Calculated properties

r2SCAN predicts that LaY2Mg6 in P6/mmm has an energy above hull of 41 meV/atom, a cohesive energy of 2.58 eV/atom, a states at Fermi level of 0.78 per eV per atom, an unenhanced Sommerfeld coefficient of 16.56 mJ/(mol K²) and a density of 3.15 g/cm³.
r2SCAN predicts that tetragonal CuAuZn2 in I4/mmm has an energy above hull of 6 meV/atom, a cohesive energy of 2.73 eV/atom, a states at Fermi level of 0.24 per eV per atom, an unenhanced Sommerfeld coefficient of 2.32 mJ/(mol K²), a density of 11.52 g/cm³ and a formation energy with spin-orbit coupling of -0.178 eV/atom.
r2SCAN+rVV10 predicts that monoclinic Sr2LaNpP4 in P2/m has an energy above hull of 68 meV/atom, a cohesive energy of 4.78 eV/atom, a states at Fermi level of 0.23 per eV per atom, an unenhanced Sommerfeld coefficient of 4.24 mJ/(mol K²), a density of 5.22 g/cm³ and a formation energy with spin-orbit coupling of -1.388 eV/atom.
r2SCAN predicts that Y4Ni2Pd in I-42d has an energy above hull of 85 meV/atom, a cohesive energy of 4.67 eV/atom, a states at Fermi level of 0.58 per eV per atom, an unenhanced Sommerfeld coefficient of 9.52 mJ/(mol K²) and a density of 6.08 g/cm³.
r2SCAN+rVV10 gives monoclinic RbRhNpS3 in P21/m an energy above hull of 93 meV/atom, a cohesive energy of 4.85 eV/atom, a states at Fermi level of 0.43 per eV per atom, an unenhanced Sommerfeld coefficient of 6.06 mJ/(mol K²), a density of 5.53 g/cm³ and a formation energy with spin-orbit coupling of -1.371 eV/atom.
r2SCAN gives orthorhombic Pd2Pt3Zn3 in Immm an energy above hull of 33 meV/atom, a cohesive energy of 4.18 eV/atom, a states at Fermi level of 0.37 per eV per atom, an unenhanced Sommerfeld coefficient of 7.04 mJ/(mol K²), a density of 14.29 g/cm³ and a formation energy with spin-orbit coupling of -0.454 eV/atom.
r2SCAN predicts that hexagonal AuNbSe2 in P63/mmc has an energy above hull of 64 meV/atom, a cohesive energy of 4.42 eV/atom, a states at Fermi level of 0.10 per eV per atom, an unenhanced Sommerfeld coefficient of 0.96 mJ/(mol K²), a density of 8.68 g/cm³ and a formation energy with spin-orbit coupling of -0.677 eV/atom.
r2SCAN gives tetragonal HfPd5Al in P4/mmm an energy above hull of 43 meV/atom, a cohesive energy of 5.17 eV/atom, a states at Fermi level of 0.17 per eV per atom, an unenhanced Sommerfeld coefficient of 2.87 mJ/(mol K²), a density of 11.01 g/cm³ and a formation energy with spin-orbit coupling of -0.813 eV/atom.
r2SCAN predicts that monoclinic Y2RhSi2 in C2/m has an energy above hull of 0.0 meV/atom, a cohesive energy of 5.64 eV/atom, a states at Fermi level of 0.40 per eV per atom, an unenhanced Sommerfeld coefficient of 4.70 mJ/(mol K²) and a density of 5.70 g/cm³.
r2SCAN predicts that PtGeSb in P21/c has an energy above hull of 0.0 meV/atom, a cohesive energy of 4.50 eV/atom, a states at Fermi level of 0.019 per eV per atom, an unenhanced Sommerfeld coefficient of 0.12 mJ/(mol K²), a density of 10.48 g/cm³ and a formation energy with spin-orbit coupling of -0.451 eV/atom.
r2SCAN gives monoclinic Sc20Si12C in P2/m an energy above hull of 2 meV/atom, a cohesive energy of 5.19 eV/atom, a states at Fermi level of 0.54 per eV per atom, an unenhanced Sommerfeld coefficient of 41.6 mJ/(mol K²) and a density of 3.28 g/cm³.
r2SCAN predicts that monoclinic Sr6RhPd2 in P21/c has an energy above hull of 44 meV/atom, a cohesive energy of 3.05 eV/atom, a states at Fermi level of 0.57 per eV per atom, an unenhanced Sommerfeld coefficient of 12.15 mJ/(mol K²) and a density of 4.40 g/cm³.
r2SCAN predicts that Mg2AgAl in Pmmm has an energy above hull of 67 meV/atom, a cohesive energy of 2.54 eV/atom, a states at Fermi level of 0.31 per eV per atom, an unenhanced Sommerfeld coefficient of 2.96 mJ/(mol K²) and a density of 4.12 g/cm³.
r2SCAN gives orthorhombic SrAg2Zn in Cmcm an energy above hull of 26 meV/atom, a cohesive energy of 2.49 eV/atom, a states at Fermi level of 0.37 per eV per atom, an unenhanced Sommerfeld coefficient of 3.48 mJ/(mol K²) and a density of 6.47 g/cm³.
r2SCAN+U gives orthorhombic CoO2 in Pnnm an energy above hull of 128 meV/atom, a states at Fermi level of 0.02 per eV per atom, an unenhanced Sommerfeld coefficient of 0.15 mJ/(mol K²) and a density of 6.03 g/cm³.
r2SCAN predicts that tetragonal PuHF in P4/nmm has an energy above hull of 68 meV/atom, a cohesive energy of 4.27 eV/atom, a states at Fermi level of 0.53 per eV per atom, an unenhanced Sommerfeld coefficient of 3.72 mJ/(mol K²), a density of 9.99 g/cm³ and a formation energy with spin-orbit coupling of -2.063 eV/atom.
r2SCAN+rVV10 gives tetragonal LaSe2 in I4/mmm an energy above hull of 53 meV/atom, a cohesive energy of 5.20 eV/atom, a states at Fermi level of 0.15 per eV per atom, an unenhanced Sommerfeld coefficient of 1.05 mJ/(mol K²) and a density of 6.43 g/cm³.
r2SCAN gives rhombohedral Li2MgPd2Sn2 in R-3m an energy above hull of 0.0 meV/atom, a cohesive energy of 3.40 eV/atom, a states at Fermi level of 0.25 per eV per atom, an unenhanced Sommerfeld coefficient of 4.06 mJ/(mol K²), a density of 6.76 g/cm³ and a formation energy with spin-orbit coupling of -0.601 eV/atom.
r2SCAN gives hexagonal Ba2SrSi6 in P6/mmm an energy above hull of 76 meV/atom, a cohesive energy of 4.13 eV/atom, a states at Fermi level of 0.57 per eV per atom, an unenhanced Sommerfeld coefficient of 12.15 mJ/(mol K²) and a density of 4.01 g/cm³.
r2SCAN gives orthorhombic ZrMoP in Pnma an energy above hull of 79 meV/atom, a cohesive energy of 5.90 eV/atom, a states at Fermi level of 0.74 per eV per atom, an unenhanced Sommerfeld coefficient of 5.22 mJ/(mol K²) and a density of 7.51 g/cm³.
r2SCAN predicts that cubic Rb2AgHgF6 in Fm-3m has an energy above hull of 24 meV/atom, a cohesive energy of 3.11 eV/atom, a states at Fermi level of 0.22 per eV per atom, an unenhanced Sommerfeld coefficient of 5.3 mJ/(mol K²), a density of 5.60 g/cm³ and a formation energy with spin-orbit coupling of -2.094 eV/atom.
r2SCAN predicts that monoclinic Y2Ti3Si4 in P21/c has an energy above hull of 0.0 meV/atom, a cohesive energy of 5.40 eV/atom, a states at Fermi level of 0.65 per eV per atom, an unenhanced Sommerfeld coefficient of 13.86 mJ/(mol K²) and a density of 4.47 g/cm³.
r2SCAN gives orthorhombic V3C in Pnma an energy above hull of 54 meV/atom, a cohesive energy of 5.78 eV/atom, a states at Fermi level of 0.80 per eV per atom, an unenhanced Sommerfeld coefficient of 7.56 mJ/(mol K²) and a density of 6.29 g/cm³.
r2SCAN predicts that monoclinic MgIn in C2/m has an energy above hull of 31 meV/atom, a cohesive energy of 2.16 eV/atom, a states at Fermi level of 0.37 per eV per atom, an unenhanced Sommerfeld coefficient of 1.76 mJ/(mol K²) and a density of 4.98 g/cm³.
r2SCAN gives monoclinic Ba6IrAu3 in P21/c an energy above hull of 14 meV/atom, a cohesive energy of 3.51 eV/atom, a states at Fermi level of 0.57 per eV per atom, an unenhanced Sommerfeld coefficient of 13.4 mJ/(mol K²), a density of 6.72 g/cm³ and a formation energy with spin-orbit coupling of -0.529 eV/atom.
r2SCAN predicts that MgTi5Rh6 in Immm has an energy above hull of 28 meV/atom, a cohesive energy of 5.61 eV/atom, a states at Fermi level of 1.00 per eV per atom, an unenhanced Sommerfeld coefficient of 28.2 mJ/(mol K²) and a density of 8.27 g/cm³.
r2SCAN predicts that hexagonal MnIrSi in P-62m has an energy above hull of 36 meV/atom, a cohesive energy of 5.69 eV/atom, a states at Fermi level of 0.25 per eV per atom, an unenhanced Sommerfeld coefficient of 1.80 mJ/(mol K²), a density of 10.85 g/cm³ and a formation energy with spin-orbit coupling of -0.665 eV/atom.
r2SCAN predicts that Ca3Al3P in P21/m has an energy above hull of 81 meV/atom, a cohesive energy of 3.54 eV/atom, a states at Fermi level of 0.29 per eV per atom, an unenhanced Sommerfeld coefficient of 4.83 mJ/(mol K²) and a density of 2.25 g/cm³.
r2SCAN gives BaPd2Si2 in Cmcm an energy above hull of 22 meV/atom, a cohesive energy of 4.66 eV/atom, a states at Fermi level of 0.27 per eV per atom, an unenhanced Sommerfeld coefficient of 3.15 mJ/(mol K²) and a density of 5.97 g/cm³.
r2SCAN gives rhombohedral Y2AuAl6Si4 in R-3m an energy above hull of 0.0 meV/atom, a cohesive energy of 4.43 eV/atom, a states at Fermi level of 0.22 per eV per atom, an unenhanced Sommerfeld coefficient of 6.6 mJ/(mol K²), a density of 4.22 g/cm³ and a formation energy with spin-orbit coupling of -0.450 eV/atom.
r2SCAN predicts that Zr6Ru7Al16 in Fm-3m has an energy above hull of 23 meV/atom, a cohesive energy of 5.38 eV/atom, a states at Fermi level of 0.53 per eV per atom, an unenhanced Sommerfeld coefficient of 36.5 mJ/(mol K²) and a density of 6.03 g/cm³.
r2SCAN predicts that rhombohedral LaSc2Cu2Ga2 in R-3m has an energy above hull of 46 meV/atom, a cohesive energy of 4.11 eV/atom, a states at Fermi level of 0.34 per eV per atom, an unenhanced Sommerfeld coefficient of 5.53 mJ/(mol K²) and a density of 5.82 g/cm³.